compound  symmetry  method  remark  ΔHf [eV per atom]  measured
Ag2HgGeTe2S2  Fmm2  r2SCAN+rVV10  -  -0.15  -
ScSb3Se2Te4  R3m, No. 160  r2SCAN+SOC  doubtful: it includes the strain energy of another functional's geometry  -0.52  -
C15H8O7S  P-1, No. 2  r2SCAN+rVV10  -  -0.30  -
rhombohedral NdAl3(BO3)4  -  r2SCAN  -  -3.07  -
Hf4Ru7As6  Im-3m, No. 229  r2SCAN  -  -0.71  -
Y2Pt4AgAl3  P-4m2, No. 115  r2SCAN  -  -1.06  -
K2PdH3Cl  Amm2  r2SCAN  -  -0.71  -
In2AlGaB2N6  P1, No. 1  r2SCAN  -  -0.64  -
NaCl-type LaTe  -  r2SCAN  -  -1.84  formation enthalpy = -279.2 kJ/mol (298 K, Knudsen effusion mass spectrometry)
MgTi2C  P63/mmc, No. 194  MACE-MPA-0 (machine-learned potential)  -  -0.50  -
TmCd2SbO6  R3, No. 146  r2SCAN  -  -2.13  -
La2LuAlO6  P21/c  PBEsol  -  -3.43  -
NbTi5C3N3  P4mm  r2SCAN+SOC  -  -1.43  -
FrTl2IF2  P21/m, No. 11  r2SCAN+rVV10  -  -1.81  -
Ag3InCl8  C2/m, No. 12  r2SCAN+rVV10  -  -0.87  -
RbKCl4  P-1, No. 2  PET-MAD-S 1.6 (machine-learned potential)  -  -1.54  -